At the PET-OMat-S (machine-learned potential) level, hexagonal C2HfSi (P6_3mc, No. 186) shows a unit cell volume of 106.8 Å³, a number of formula units Z of 2 and a volume per atom of 13.36 Å³.
At the HSEsol level, chalcopyrite GeSb2Zn shows a unit cell volume of 443.5 Å³ and a number of atoms in the cell of 16.
According to r2SCAN, Pt5Be4Zn (P4/mmm) has a unit cell volume of 119.2 Å³, a number of formula units Z of 1 and a volume per atom of 11.92 Å³.
At the r2SCAN level, Tl2MgHfO6 (R3) shows a volume of the unit cell (hexagonal axes) of 379.8 Å³, a number of formula units Z of 3 and a volume per atom of 12.66 Å³.
According to r²SCAN+U, triclinic Li2Ni3O8Ru (P-1, No. 2) has a unit cell volume (14 atoms) of 139.6 Å³.
According to MACE-MPA-0 (machine-learned potential), orthorhombic SSeTeZn3 (Imm2, No. 44) has a volume of the unit cell (Z = 2) of 293.3 Å³ and a volume per atom of 24.44 Å³.
According to r2SCAN, tetragonal Cu2MgY3 (P4/mmm, No. 123) has a unit cell volume of 139.1 Å³, a number of formula units Z of 1 and a volume per atom of 23.18 Å³.
At the MACE-MPA-0 (machine-learned potential) level, CsCl-type AgCd shows a unit cell volume of 38.77 Å³ and a number of atoms in the cell of 2.